{"compound": "monoclinic CuWO₃F₂", "space_group": "P2₁/m, no. 11", "method": "DFT-r2SCAN", "bulk modulus [GPa]": 82}